Calculated properties

| Crystal | Space group | Case | Functional | Result |
|---|---|---|---|---|
| La$_{6}$ScIn$_{5}$ | P2/m, #10 | - | r²SCAN | calculated E$_{gap}$ 0.00 eV |
| Nb$_{4}$Cr$_{2}$C$_{3}$P$_{3}$ | C2/c, #15 | - | r²SCAN | nearest-neighbour bond length d(Cr–C) 2.15 Å; nearest-neighbour bond length d(Nb–C) 2.18 Å; nearest-neighbour bond length d(Cr–P) 2.42 Å |
| Ca$_{10}$Pt$_{7}$Si$_{3}$ | P6$_{3}$/mcm, #193 | (0001)-oriented surface, outermost layer 2 Ca, subsurface 3 Pt | r²SCAN | WF 2.64 eV |
| LaYPdCu | F$\bar{4}$3m, #216 | - | r²SCAN | λ$_{dip}$ (reflectance) 460 nm; reflectance at the dip minimum 35 % |
| Ti$_{3}$Ag$_{2}$Ga | P4/mmm, #123 | - | r²SCAN+SOC | density of states within about 0.2 eV of the Fermi energy 1.027 states/eV per atom |
| NiCo$_{2}$Ti$_{3}$(PO$_{4}$)$_{6}$ | R3, #146 | - | HSE06 | maximum absolute site-projected moment within Co spheres 2.70 μB; maximum absolute site-projected moment within Ni spheres 1.74 μB |
| Co5Pt | P4/mmm | - | r²SCAN | magnetic moment 1.64 μB/atom |
| Ba$_{4}$Ag$_{6}$F$_{19}$ | I23, #197 | - | r²SCAN | μ_Ag 0.48 μB |